Calculated properties

Q: What does r²SCAN give for Fe₂CoZn in P4/mmm?
A: The E_hull is 88 meV per atom, the cohesive energy per atom is 3.93 eV per atom, the total density of states (TDOS) at EF is 0.42 per eV per atom, the unenhanced Sommerfeld coefficient γ is 4.00 mJ/(mol K²) and the volumetric mass density is 8.27 g cm⁻³.